First-principles data

We ran evGW0@r2SCAN on Cu2ZnSiTe2Se2 in Fmm2, no. 42 (at 8 gigapascals) and found that its theoretical band gap is 0.90 eV.